Computed values

According to r2SCAN+U, NiPtO3 in R-3 (at 300 K) has a median mean free path Λ of thermal energy carriers of 130 nm, a median v_g (heat carriers) of 2.9 km/s and a κ-weighted median phonon relaxation time of 38 ps.

According to r2SCAN+rVV10 shifted to the HSE06 gap, Cs2ThBr4F2 in C2/m, No. 12 has a n_∞ of 1.73, a clamped-ion dielectric permittivity ε(∞) of 2.98, a n(589 nm) of 1.76, a double refraction at long wavelengths of 0.099, a birefringence at a wavelength of 589 nm of 0.111 and an Abbe no. of 37.

At the r2SCAN with HSE06 band edges level, H in an interstitial position in CaCuAs in P63/mmc, No. 194 (in the growth that favours it most) shows a formation energy (E_F = E_g/2) of 0.64 eV.

At the DFT-r2SCAN level, Y6As2P3Se in C2/m, No. 12 shows an Y–P nearest-neighbor distance of 2.80 Å, an Y–As nearest-neighbor distance of 2.88 Å and an Y–Se nearest-neighbor distance of 2.94 Å.

At the DFT-r2SCAN level, Sc2TiSi in I4/mmm, No. 139 shows a maximum magnetic moment on an individual atom of 1.10 Bohr magnetons, a magnetization of 0.00 T, a magnitude of the spin polarisation P at the Fermi energy of 0.00 % and an energy change from FM to the most stable non-FM ordering of -57 meV per magnetic atom.

According to r2SCAN+U, beta-MnO2 (at 600 K) has a lattice thermal conductivity κ_L in the a direction of 20 W/m·K, a b-axis lattice thermal conductivity of 20 W/m·K and a κ_L along c of 38 W/m·K.

At the DFT-PBEsol level, BaLiBi in P63/mmc, No. 194 (+3.6% shear strain between [0001] and [1-100]) (remark: doubtful) shows an electron band mass of 0.30 m0.

According to r2SCAN+rVV10, TiZr3Se6Te2 in P3m1, No. 156 (at 4.5 GPa) has an average volume per atom of 24 Å3/atom.

At the r2SCAN + spin-orbit coupling level, chalcopyrite MgSnAs2 (remark: The undoped crystal's own electrons and holes change the coefficient by 10 μV/K or more up to 10¹⁸ per cm³ at 900 K, and the second set's often at heavier doping and lower temperature too. Those values hang on the gap, and on giving electrons and holes the same relaxation time. r2SCAN usually makes a gap too narrow. HSE06 gives these bands a gap of 1.25 eV) shows a relaxation-time-normalized electrical conductivity of the undoped crystal at 600 K of 0.00025 ×10¹⁸ per Ω m s and a relaxation-time-normalized electrical conductivity of the undoped crystal at 900 K of 0.011 ×10¹⁸ per Ω m s.

At the revPBE+D3 level, Gd3Ga5O12 in Ia-3d, No. 230 shows a ΔH_f of -2.5 eV per atom.

According to DFT-r2SCAN, the Mössbauer signal from 193Ir nuclei in Sr4Mg3Ir2 in C2/m, No. 12 has an isomeric shift of iridium referred to Ir metal of 1.35 mm/s.

At the r2SCAN+rVV10 level, CuAsO4 in C2/m shows a m_e*[010] of 2.4 m0, an electron effective mass in a direction tilted 8 degrees from the c axis of 2.6 m0 and a m_e* at 8° from the (100) plane normal of 21 m0.

According to DFT-r2SCAN, Ta4MoC4 in I4/m, No. 87 has an absorptive part ε_2 of the interband dielectric function averaged from 800 to 2500 nm of 40.

At the DFT-r2SCAN level, a (001)-oriented surface of Se in Cmcm, No. 63 (11.3 Å film) (remark: doubtful: it includes the strain energy of another functional's geometry) shows a surface energy γ of -0.2 J/m2. As measured, Se (P3121) has a mean surface energy of 0.291 J/m² (sessile drop).

According to r2SCAN+rVV10, SrZnAsBr in R-3m, No. 166 has a distance to the convex hull of 44 meV/atom, a cohesive energy (E_coh) of 3.42 eV per atom and a density of 4.74 g/cm³.

At the DFT-r2SCAN level, Mo2Fe3Si in P63/mmc, No. 194 shows a local magnetic moment on Mo of 0.09 Bohr magnetons, a local magnetic moment on Fe of 2.48 Bohr magnetons and a local magnetic moment on Si of -0.07 Bohr magnetons.

At the rev-vdW-DF2 level, LiSnP in P3m1, No. 156 shows an elastic constant C33 of 33.99 GPa, an elastic constant C44 of 6.50 GPa, a Poisson's ratio (Voigt–Reuss–Hill average) of 0.286, an aggregate compressional wave velocity V_P of 3.532 km/s, an aggregate shear-wave velocity V_S of 1.932 km/s and a θ_D^el of 227.8 K.

At the DFT-r2SCAN level, a (001)-oriented surface of SrY2O4 in Cmcm, No. 63 (top layer SrO, then O and, on the other side, top layer O, then Y) shows an averaged surface energy E_surf of 1.14 J/m2, a position of filled surface states above the valence band edge of 0.32 eV and a mean direction-averaged surface stress (tensile positive) of -1.2 N/m.

At the DFT-r2SCAN level, CoV3S6 in P6322, No. 182 shows a total magnetic moment per atom of 0.0 μ_B/atom.

According to r2SCAN+U+rVV10, the (10-10) surface of Sr3Fe3SbSi2O14 in P321 has a surface ionization potential (IP) of 6.0 eV.

At the DFT-r2SCAN level, La3Ni2Ga3 in C2/m, No. 12 shows a worst-axis ρ_0λ of 32.0 ×10⁻¹⁶ Ω m².

According to DFT-PBEsol, the (114) surface of Sc2Ni2Si in Immm (no spin) has a work function φ of 3.5 eV.

At the DFT-HSE06 level, MgCd4Se5 in I-4, No. 82 (on the lattice of MgCd4S5) shows a calculated E_g^dir of 2.303 eV.

According to DFT-HSE06, CsCuCrCl6 in C2, No. 5 has a largest sphere-integrated Cr moment magnitude of 2.73 Bohr magnetons and a largest sphere-integrated Cu moment magnitude of 0.68 Bohr magnetons.